DFT results

Q: What does r2SCAN give for Ac4RhH12 [Im-3m]?
A: The cell volume V (Z = 2) is 447.4 Å³.

Task: estimate the r²SCAN+rVV10 result for trigonal B4Hf3Hg2 [P-3m1, trigonal].
Answer: cell volume V 121.7 Å³ and number of atoms in the cell 9

Task: estimate the r2SCAN result for monoclinic Co8CuNiPd [Cm, monoclinic].
Answer: cell volume V (Z = 2) 247.8 Å³

Q: What does rigid-ion Morse (force field) give for orthorhombic O16SnTi3Zr4 [Pmm2, orthorhombic]?
A: The cell volume V (Z = 1) is 286.2 Å³ and the volume per atom is 11.92 Å³.

Q: What does PBEsol give for tetragonal CoNiPd10 [I4/mmm, tetragonal]?
A: The cell volume V (Z = 2) is 334.8 Å³.

Task: estimate the HSE06 result for Ca2NiPd [Fm-3m].
Answer: cell volume V (Z = 4) 339.3 Å³

Q: What does r²SCAN+rVV10 give for monoclinic IrPb8Sn7Te16 [Cm, monoclinic]?
A: The cell volume V (Z = 2) is 2067 Å³.

Task: estimate the r²SCAN+rVV10 result for tetragonal magnesium superoxide (Mg(O2)2) [I4/mmm, tetragonal].
Answer: cell volume V 99.30 Å³ and number of atoms in the cell 10

Task: estimate the PBE result for Li5Sn2 [R-3m].
Answer: cell volume V (hexagonal axes, Z = 3) 379.5 Å³

Q: What does r2SCAN give for NaCl-type lutetium monobismuthide?
A: The cell volume V (8 atoms) is 239.0 Å³.

Q: What does PBEsol give for Fe3Co5 [I4/mmm]?
A: The cell volume V is 171.8 Å³ and the number of atoms in the cell is 16.

Q: What does r2SCAN give for orthorhombic Mn2NiSi3 [P2_12_12_1, orthorhombic]?
A: The cell volume V is 274.8 Å³ and the number of atoms in the cell is 24.

Q: What does SevenNet-0 (machine-learned potential) give for tetragonal AlN5Sc4 [I4/mmm, tetragonal]?
A: The cell volume V is 218.4 Å³ and the number of formula units Z is 2.

Q: What does PET-OMAD-S (machine-learned potential) give for orthorhombic Ag2CdSSe3Sn [Aem2, orthorhombic]?
A: The cell volume V is 844.8 Å³ and the number of atoms in the cell is 32.

Q: What does SevenNet-l3i5 (machine-learned potential) give for hexagonal C9SeTe2Zn9 [P-62m, hexagonal]?
A: The cell volume V is 296.9 Å³, the number of formula units Z is 1 and the volume per atom is 14.14 Å³.

Task: estimate the PBEsol result for orthorhombic BaBiIn3 [Fmm2, orthorhombic].
Answer: cell volume V 638.4 Å³ and number of formula units Z 4